[r2SCAN meta-GGA] HfMg2Sc4 in No. 65: closest Mg–Mg contact distance = 3.10 Å, minimum Sc–Hf interatomic distance = 3.18 Å, closest Sc–Sc contact distance = 3.21 Å
[r2SCAN meta-GGA] Ti2In2N in R-3m: minimum Ti–N interatomic distance = 2.11 Å, closest In–In contact distance = 2.81 Å
[r2SCAN meta-GGA] C2GeV3 in No. 194: minimum V–C interatomic distance = 2.00 Å, minimum V–Ge interatomic distance = 2.64 Å
[r²SCAN+rVV10] K2Zr3Cl9 in C2/m: minimum Zr–Cl interatomic distance = 2.53 Å, minimum K–Cl interatomic distance = 3.02 Å
[r2SCAN meta-GGA] AsNiPd in No. 129: minimum Ni–As interatomic distance = 2.37 Å, minimum Pd–As interatomic distance = 2.45 Å
[r2SCAN meta-GGA] Li2PbO3 (lithium metaplumbate) in No. 15: minimum Li–O interatomic distance = 2.14 Å, minimum Pb–O interatomic distance = 2.15 Å
[r2SCAN meta-GGA] AgCo5S8 in No. 216: minimum Co–S interatomic distance = 2.22 Å, minimum Ag–S interatomic distance = 2.38 Å
[r2SCAN meta-GGA] Sc(SO4)(OH) in C2/c: minimum H–O interatomic distance = 0.97 Å, minimum S–O interatomic distance = 1.47 Å, minimum Sc–O interatomic distance = 2.07 Å
[r²SCAN+rVV10] PdReCl6 in C2/m: minimum Re–Cl interatomic distance = 2.31 Å, minimum Pd–Cl interatomic distance = 2.33 Å
[r2SCAN meta-GGA] As2BaNi in No. 42: minimum Ni–As interatomic distance = 2.35 Å, closest As–As contact distance = 2.47 Å, minimum Ba–As interatomic distance = 3.33 Å
[r2SCAN meta-GGA] Ag5O5Sb in No. 12: minimum Sb–O interatomic distance = 1.99 Å, minimum Ag–O interatomic distance = 2.11 Å
[r2SCAN meta-GGA] AuGd3O6 in No. 2: minimum Au–O interatomic distance = 2.00 Å, minimum Gd–O interatomic distance = 2.24 Å